Simulation summary

formula, symmetry, method, remark, result
tetragonal HgIBr (mercury(II) bromide iodide), #105, r2SCAN+D3, -, cell volume (6 atoms) 220.9 Å³
hexagonal Ba2Mn2Bi2O, #194, r2SCAN+rVV10, -, unit-cell volume (Z = 2) 397.0 Å³; volume per atom 28.36 Å³
tetragonal USbTe, #129, MACE-MPA-0 (machine-learned potential), -, volume of the unit cell 168.3 Å³; number of atoms in the cell 6
rhombohedral BaCa(CO3)2 (barium calcium carbonate), #167, r²SCAN, -, "unit cell volume (hexagonal axes, 60 atoms) 850.8 Å³"
zinc-blende CuCl, F-43m, PET-OMAD-S+D3(BJ) (machine-learned potential), -, cell volume V 142.9 Å³; number of atoms in the cell 8
orthorhombic Mg2CdZn2S5, #44, r2SCAN+D3(BJ)-ATM, -, unit cell volume 432.5 Å³; number of atoms in the cell 20; volume per atom 21.63 Å³
hexagonal ordered MoS0.5Se1.5, #187, GFN1-xTB (tight binding), doubtful: it relaxed to a cell whose proportions differ from the given one's by over 8%, volume of the conventional unit cell (12 atoms) 235.4 Å³
Sc2AlGaO6, Cm, PBE, -, cell volume 226.5 Å³; number of formula units Z 2
MnRu3, Pmmn, PBEsol, -, cell volume 101.1 Å³; number of formula units Z 2
ZrI2Cl, Amm2, r2SCAN+rVV10, -, unit cell volume 575.5 Å³; number of atoms in the cell 16
orthorhombic YScInN3, #47, PBE, -, unit cell volume 158.1 Å³; number of atoms in the cell 12
monoclinic Nb2NiGe2, #12, r²SCAN, -, cell volume 302.5 Å³; number of formula units Z 4; volume per atom 15.13 Å³
Pd3As, I-4, r²SCAN, -, volume of the conventional unit cell 489.9 Å³; number of formula units Z 8
α-BiBO, #5, PBEsol, -, unit cell volume 239.6 Å³; number of atoms in the cell 20
hexagonal ScNi5, #191, r²SCAN, -, unit cell volume 75.05 Å³; number of atoms in the cell 6; volume per atom 12.51 Å³
monoclinic LiTaO3 (lithium tantalate), #12, r²SCAN, -, unit cell volume 239.0 Å³; number of atoms in the cell 20
rhombohedral ordered CdS0.5Se0.5, #160, PBE, -, conventional cell volume (hexagonal axes) 334.9 Å³; number of atoms in the cell 12; volume per atom 27.91 Å³
cubic KLiSeO4, #216, WC, -, unit-cell volume 540.4 Å³; number of atoms in the cell 28
Ta2WB6, R-3m, r²SCAN, -, "volume of the conventional unit cell (hexagonal axes, Z = 3) 244.3 Å³"
hexagonal Dy2Ti3Ni9As7, #174, PBE, -, conventional cell volume 303.0 Å³; number of atoms in the cell 21
tetragonal Gd3Ag2Al, #123, r²SCAN, -, unit-cell volume (Z = 1) 145.6 Å³
sulvanite copper niobium sulfide, #215, PBE, -, cell volume V 171.1 Å³; number of atoms in the cell 8
orthorhombic Ta2Al3Co3, #21, EAM (force field), doubtful: it relaxed to a cell whose proportions differ from the given one's by over 8%, volume of the unit cell 232.0 Å³; number of atoms in the cell 16
monoclinic W3Ti4MoSi8, #6, PBEsol, -, volume of the conventional unit cell (16 atoms) 227.8 Å³